Computed values

KMgRhCl6 (P312, trigonal); DFT-HSE06; theoretical band gap 3.58 eV
Zr2CO (R-3m), -1% uniaxial strain along [0001]; HISS+SOC; theoretical band gap 0.00 eV
NbZr2C (Cmcm), +3% biaxial strain in the (010) plane; DFT-HSE06; theoretical band gap 0.00 eV
Li2FeGeSe4 (Pmn2_1, orthorhombic); DFT-HSE06; theoretical band gap 1.90 eV
Sr5Bi2Te2 (P2_1/c, monoclinic); DFT-HSE06; theoretical band gap 1.46 eV
Ba2CuZn (Amm2); DFT-HSE06; theoretical band gap 0.00 eV
Ra2YbB6O12 (R-3, rhombohedral); DFT-HSE06; theoretical band gap 1.54 eV
SrCaTe2 (P63/mmc); DFT-HSE06; theoretical band gap 2.18 eV
IrOBr (Pmmn, orthorhombic); r2SCAN+D3(BJ); theoretical band gap 0.42 eV
C14H10FNO2 (P21); DFT-HSE06; theoretical band gap 3.48 eV
FeNi2Au (R-3m, rhombohedral), under biaxial strain of +1.5% in the (0001) plane; DFT (LDA); theoretical band gap 0.00 eV
V2(PO4)3 (P-1, triclinic); DFT-HSE06; theoretical band gap 2.06 eV
Sr2YMn2O7 (P21/m); DFT-HSE06; theoretical band gap 0.00 eV
h-TiAl2; DFT-r2SCAN; theoretical band gap 0.00 eV
CeNp3S4 (Cmmm, orthorhombic); DFT-HSE06; theoretical band gap 0.00 eV
Cs3Li2I5 (Pnma); DFT-HSE06; theoretical band gap 4.70 eV
KGdPo2 (P6_3/mmc, hexagonal); DFT-HSE06; theoretical band gap 1.45 eV
Rb2SrV3F12 (C2/m, monoclinic); DFT-HSE06; theoretical band gap 1.04 eV
IrAsSe (Pca2_1, orthorhombic); DFT-HSE06; theoretical band gap 1.93 eV
DyTl3 (Pm-3m); DFT-r2SCAN (remark: 4f levels left out); theoretical band gap 0.00 eV
ordered SrBr0.75Cl1.25 (Pm, monoclinic); DFT-HSE06; theoretical band gap 6.17 eV
CuAlTeO6 (P4_2nm, tetragonal); DFT-HSE06; theoretical band gap 2.20 eV
α-TeO2 (P41212); DFT-r2SCAN; theoretical band gap 3.43 eV [observed: optical gap 3.75 eV (α)]
HfNb2Pt (P4_2/mmc, tetragonal), cell parameters taken from TiNb2Pt; DFT-HSE06; theoretical band gap 0.00 eV